In2Al2N3P in Pmm2
functional: r²SCAN
lowest q = 0 optical phonon frequency ν$_{opt}$ (minus sign if imaginary): 83.28 cm-1

Ti5Re3Ru in I4mm, (001) surface
functional: r²SCAN
remark: on the second side of (001), C next to Ti, H to Re and Ti
r²SCAN co-adsorption energy of adjacent CH$_{4}$ fragments: -0.59 eV

ScAl$_{3}$N$_{4}$ in #38, -1.6% uniaxial strain along [010]
functional: PBEsol on HSE06 bands + SOC
isotropically averaged electron mobility μ$_{e}$ at 300 K: 401.3 cm² V⁻¹ s⁻¹
electron mobility along the stress direction at 300 K: 451.3 cm² V⁻¹ s⁻¹
average electron mobility perpendicular to the stress at 300 K: 376.4 cm² V⁻¹ s⁻¹

NaBa$_{4}$Ta$_{3}$O$_{12}$ in #229
functional: PBEsol
V/N: 14.0 Å³/atom

Cu$_{2}$CdGeTe$_{2}$Se$_{2}$ in #5, substitutional erbium impurity at the cadmium site, in the growth that favours it most
functional: r²SCAN+rVV10 with HSE06 band edges
E$_{form}$ at the VBM (q = +1): 1.42 eV
E$_{form}$ at the VBM (q = 0): 2.19 eV
E$_{form}$ at the VBM (q = -1): 3.06 eV

BaSbO$_{3}$ in #12
functional: r²SCAN
n-type DOS effective mass: 0.49 mₑ
N$_{C}$ (300 K): 8.7e+18 per cm³
CB1–CB2 separation: 2.91 eV
m$_{h}$*: 0.65 mₑ
density-of-states mass m$_{d}$* for holes: 4.7 mₑ
effective density of states for holes at T = 300 K: 2.5e+20 per cm³

TaCo$_{4}$Cu in #216
functional: r²SCAN
normalized volume derivative of the magnetic moment, (V/M)(dM/dV): 1.36
bulk modulus −V(∂P/∂V): 203 GPa

C13H20N2O5 in C2/c
functional: r²SCAN+rVV10
m$_{e}$*: 2.90 mₑ